Simulation summary

[optB88-vdW+U] C14H24CoN2O15As4 (space group No. 15) (remark: another spin order may be lower): total magnetic moment = 3.0 μB per formula unit
[DFT-r2SCAN] Na2Sn4O9 (space group No. 165): total magnetic moment = 0.00 μB per formula unit
[DFT-r2SCAN] BaCaCuHgO4 (space group No. 99): total magnetic moment = 0.00 μB per formula unit
[DFT-PBEsol] Cu4CrFeSn2S8 (space group I-4m2) (remark: another spin order may be lower): total magnetic moment = 7.31 μB per formula unit
[DFT-r2SCAN] manganese tetraboride (space group No. 58): total magnetic moment = 0.00 μB per formula unit
[DFT-r2SCAN] ZnPtO2 (space group No. 131): total magnetic moment = 0.00 μB per formula unit
[DFT-PBE] FeWO4 (space group P2/c): total magnetic moment = 4.00 μB per formula unit
[DFT-r2SCAN] Sc6Co2Ge (space group No. 71): total magnetic moment = 0.00 μB per formula unit